## Ca6NiAs2 (space group No. 189)
PBEsol results
mean atomic volume: 25.7 Å^3/atom